Crystal & Symmetry & System & Functional & Remark & Result \\
\hline
Ca2CrRuO6 & P21/c & - & r2SCAN+U & - & electron density-of-states effective mass 2.8 mₑ; electron effective density of states (Nc) at 300 K 1.2e+20 cm^-3; E(next same-spin CB) − E(lowest CB) 0.00 eV; exchange splitting between the conduction band minima of the two spin channels 1.32 eV; hole mass 4.3 mₑ; valence band DOS mass 7.4 mₑ \\
AgFe$_4$MnSe$_8$ & F$\bar{4}$3m, no. 216 & - & SCAN+rVV10 & not the ground state & net magnetization 1.10 μB per atom \\
HfZrAl & P6$_3$/mmc, no. 194 & - & r2SCAN meta-GGA & - & shear modulus G 62.9 GPa; modulus of elasticity in tension 159 GPa; Poisson's ratio 0.26; density ρ 8.15 g/cc; bulk modulus of elasticity 112 GPa; Ranganathan–Ostoja-Starzewski anisotropy index 0.17 \\
Mg$_2$Cu$_6$C & Fm$\bar{3}$m, no. 225 & - & SCAN & doubtful & DOS near E$_F$ (about ±0.2 eV) 0.312 states/eV per atom \\
Ni3VTe4 & P-43m & - & r2SCAN meta-GGA & - & DOS at the Fermi level 0.50 per eV per atom \\
Sc$_2$PtSi & Amm2, no. 38 & - & r2SCAN meta-GGA & - & reflectance at a wavelength of 450 nm 40 %; reflectance at a wavelength of 550 nm 55 %; reflectance at a wavelength of 633 nm 55 %; reflectance at a wavelength of 650 nm 56 % \\
Mn$_2$FeGe & P4/mmm, no. 123 & vanadium substitutional on Mn, on 1 of 16 sublattice sites & DFT (PBEsol) & doubtful & DOS near E$_F$ (about ±0.4 eV) 0.769 states/eV per atom; spin polarization near E$_F$ 15.16 %; net magnetic moment of the simulation cell (spin only) 43.95 Bohr magnetons; largest local magnetic moment (spin contribution) 2.166 Bohr magnetons \\
BiMnVO$_5$ & P$\bar{1}$, no. 2 & (1 1 3) surface plane, top layer Bi$_{0.5}$O (out of BiMnVO$_5$), then half a plane of BiMnVO$_5$, Bi$_{0.5}$MnVO$_4$ (out of BiMnVO$_5$) and BiMnVO$_5$, from the bulk band edges & HSE06 hybrid DFT & - & surface ionization energy 6.21 eV \\
LiCd$_2$GaTe$_4$ & I$\bar{4}$2m, no. 121 & under an applied pressure of 1.5 GPa & N12 & - & average ε$_∞$ 7.794; direction-averaged n(0) 2.792 \\
YVSn & P4/nmm, no. 129 & - & r2SCAN meta-GGA & - & EFG V$_{zz}$ (Sn) 2.60 ×10²¹ V/m²; η$_Q$(Sn) 0.00 \\
CsNa2Y2(BO3)(PO4)2 & Cmcm & - & r2SCAN meta-GGA & - & absolute value of the nuclear quadrupole coupling constant of sodium 4.83 MHz; highest Na NQR frequency 2.51 MHz; EFG V$_{zz}$ (Y) 3.01 ×10²¹ V/m²; η$_Q$(Y) 0.40; EFG V$_{zz}$ (B) 2.59 ×10²¹ V/m²; η$_Q$(B) 0.05 \\
MgScCu$_3$Ag & R3m, no. 160 & - & DFT (PBEsol) & without LO-TO splitting & maximum zone-center phonon frequency (no LO-TO splitting) 298 cm^-1 \\
La2Cu2O2TeS & P4mm & O vacancy, in the growth that favours it most & r2SCAN with HSE06 band edges & further charges may be stable & formation energy at the VBM for charge state +2 1.01 eV; formation energy at the VBM for charge state +1 1.68 eV; formation energy at the VBM for charge state 0 3.28 eV \\
YBO$_2$Se & Cmc2$_1$, no. 36 & $\mathrm{Si_{B}}$, in the growth limit that most favours this defect & r2SCAN with HSE06 band edges & - & formation energy at the VBM for charge state +1 1.09 eV; formation energy at the VBM for charge state 0 2.52 eV; formation energy at the VBM for charge state -1 4.16 eV \\
In$_2$Hf$_3$Se$_6$ & C2/m, no. 12 & - & r2SCAN+rVV10 & - & DOS at the Fermi level 0.35 per eV per atom \\
TlU2Se6 & Immm & - & r2SCAN+rVV10 & - & N(E$_F$) with SOC 0.21 per eV per atom \\
V$_4$SbSe$_8$ & I$\bar{4}$m2, no. 119 & neutral $\mathrm{H_{i}}$, 26-atom simulation cell, with respect to the elemental phases & DFT (PBEsol) & - & E$_f$ 0.34 eV \\
NaScAg2Cl6 & R3 & - & MACE-MPA-0 (machine-learned potential) & - & ΔE$_f$ -1.50 eV atom⁻¹ \\
CaHfV$_2$O$_8$ & I$\bar{4}$m2, no. 119 & - & r2SCAN meta-GGA & - & ΔE$_f$ -3.07 eV atom⁻¹ \\
Y$_3$NTe$_3$ & P2$_1$/c, no. 14 & electron transport & HSE06+SOC & - & (S²σ/τ)_max at T = 300 K 7.7 ×10¹⁰ W/(m K² s); (S²σ/τ)_max at T = 600 K 17 ×10¹⁰ W/(m K² s); (S²σ/τ)_max at T = 900 K 22 ×10¹⁰ W/(m K² s) \\
ScGa$_4$N$_5$ & I$\bar{4}$m2, no. 119 & - & DFT (PBEsol) & - & orientationally averaged effective hole mass (harmonic average) 0.732 mₑ; VRH shear modulus G 74.48 GPa; Young's modulus E in the Hill approximation 195.9 GPa; C$_{11}$ 327.7 GPa; C$_{12}$ 60.87 GPa \\
ZrFeAl & Imma, no. 74 & - & r2SCAN meta-GGA & - & EFG V$_{zz}$ (Al) 1.37 ×10²¹ V/m²; η$_Q$(Al) 0.65; absolute value of the nuclear quadrupole coupling constant of aluminum 4.86 MHz; highest Al NQR frequency 1.36 MHz \\
CuInTeS & R3m, no. 160 & - & r2SCAN+SOC & The undoped crystal's own electrons and holes change the coefficient by 10 μV/K or more up to 10²¹ per cm³ at 300 K, up to 10²¹ at 600 K and up to 10²¹ at 900 K, and the second set's often at heavier doping and lower temperature too. Those values, of which some even have their sign reversed, hang on the overlap, and on giving electrons and holes the same relaxation time. r2SCAN can close a real gap. HSE06 gives these bands no gap & n$_i$ at 300 K 3.6e+20 cm^-3; n$_i$ at 600 K 4.3e+20 cm^-3; n$_i$ at 900 K 5.4e+20 cm^-3 \\
Ca$_2$ScAu$_4$Ga$_3$ & P$\bar{4}$m2, no. 115 & - & r2SCAN meta-GGA & - & mean Bader basin volume V$_{Bader}$ of Ca 14.7 Å³; mean Bader basin volume V$_{Bader}$ of Sc 12.2 Å³; mean Bader basin volume V$_{Bader}$ of Au 28.7 Å³; mean Bader basin volume V$_{Bader}$ of Ga 18.0 Å³ \\